{"compound": "CuInGaTe4", "space_group": "P222", "method": "PBEsol", "volume of the conventional unit cell [Å³]": 209.5, "number of formula units Z": 1}
{"compound": "SiGe", "space_group": "Pmma", "method": "CHGNet 0.3.0 (machine-learned potential)", "unit cell volume [Å³]": 88.16, "number of atoms in the cell": 4}
{"compound": "YMnW2O8", "space_group": "P1, No. 1", "method": "r2SCAN+U", "cell volume V [Å³]": 150.6, "number of formula units Z": 1}
{"compound": "Cd2MgS2Se", "space_group": "I-4m2", "method": "PBEsol", "unit-cell volume (12 atoms) [Å³]": 300.9}